{"compound": "Ba2Mg3Ge4", "space_group": "C2/m", "method": "r2SCAN", "maximum ρλ over the transport axes [×10⁻¹⁶ Ω m²]": 74.8}
{"compound": "Hf2RhPd5", "space_group": "Pbam, No. 55", "method": "r2SCAN", "maximum ρλ over the transport axes [×10⁻¹⁶ Ω m²]": 21.3}
{"compound": "LaIrB", "space_group": "Cmce", "method": "r2SCAN", "maximum ρλ over the transport axes [×10⁻¹⁶ Ω m²]": 28.0}
{"compound": "Ca5AgAu2", "space_group": "I4/mcm, No. 140", "method": "r2SCAN", "maximum ρλ over the transport axes [×10⁻¹⁶ Ω m²]": 26.3}
{"compound": "Ca2LaIr", "space_group": "Cmcm, No. 63", "method": "r²SCAN+rVV10", "maximum ρλ over the transport axes [×10⁻¹⁶ Ω m²]": 56.8}
{"compound": "BaCu8Zn4", "space_group": "I4/mmm", "method": "r2SCAN", "maximum ρλ over the transport axes [×10⁻¹⁶ Ω m²]": 12.0}
{"compound": "Sc3Ga2Ge3", "space_group": "I4cm, No. 108", "method": "r2SCAN", "maximum ρλ over the transport axes [×10⁻¹⁶ Ω m²]": 26.1}
{"compound": "La12Si5Bi", "space_group": "Immm, No. 71", "method": "r2SCAN", "maximum ρλ over the transport axes [×10⁻¹⁶ Ω m²]": 57.3, "current spin polarization [%]": 6}
{"compound": "Sc2Ru3Sn", "space_group": "Cmmm, No. 65", "method": "r2SCAN", "maximum ρλ over the transport axes [×10⁻¹⁶ Ω m²]": 14.0}
{"compound": "ScRuSb", "space_group": "Pnma, No. 62", "method": "r2SCAN", "maximum ρλ over the transport axes [×10⁻¹⁶ Ω m²]": 101}
{"compound": "Td-TaIrTe4", "method": "r²SCAN+rVV10", "maximum ρλ over the transport axes [×10⁻¹⁶ Ω m²]": 601}
{"compound": "Ca5LaIn6", "space_group": "Cmmm, No. 65", "method": "r2SCAN", "maximum ρλ over the transport axes [×10⁻¹⁶ Ω m²]": 21.0}
{"compound": "FeCoB", "space_group": "Pmma", "method": "r2SCAN", "maximum ρλ over the transport axes [×10⁻¹⁶ Ω m²]": 20.4, "current spin polarization [%]": 40}
{"compound": "Sr8Mg2Ag", "space_group": "C2/m, No. 12", "method": "r2SCAN", "maximum ρλ over the transport axes [×10⁻¹⁶ Ω m²]": 30.6}
{"compound": "BaAu2SnGe", "space_group": "P4/nmm, No. 129", "method": "r2SCAN", "maximum ρλ over the transport axes [×10⁻¹⁶ Ω m²]": 50.7}
{"compound": "BaSrAuGa", "space_group": "Amm2, No. 38", "method": "r2SCAN", "maximum ρλ over the transport axes [×10⁻¹⁶ Ω m²]": 48.0}